Computed values

- Co4Mn3Fe [Im-3m]: SCAN+rVV10 unit cell volume 179.9 Å³, number of atoms in the cell 16, volume per atom 11.25 Å³
- PbYCuS₃ [Cmcm]: HSE06 volume of the conventional unit cell (Z = 4) 521.3 Å³
- Ca₂Mg₂PAsI₂ [P2/m]: PBEsol volume of the unit cell 216.5 Å³, number of formula units Z 1
- zirconium silicon sulfide [P4/nmm]: PBEsol volume of the unit cell (Z = 2) 99.57 Å³
- IrPt₃GeSi₃ [Pm]: PBEsol volume of the conventional unit cell 119.7 Å³, number of atoms in the cell 8
- CrMo3Ru2 [R-3m]: MACE-MPA-0 (machine-learned potential) volume of the unit cell (hexagonal axes, Z = 3) 260.6 Å³, volume per atom 14.48 Å³
- Ti₆TaAlC₄ [P6̄m2]: HSE06 unit cell volume 151.9 Å³, number of atoms in the cell 12
- LiRhS₂ [P3̄m1]: PBEsol unit cell volume (Z = 1) 61.20 Å³
- hafnium monosulfide [P6₃/mmc]: HISS conventional cell volume 66.94 Å³, number of formula units Z 2, volume per atom 16.74 Å³
- MgZn₂O₃ [P3m1]: OFR2 cell volume (Z = 2) 141.6 Å³, volume per atom 11.80 Å³
- Sc₄CSeS₂ [I4/mmm]: r2SCAN conventional cell volume (16 atoms) 276.3 Å³
- WMoTe₄ [Pmn2₁]: PBE+D3(BJ) volume of the unit cell 293.6 Å³, number of formula units Z 2, volume per atom 24.47 Å³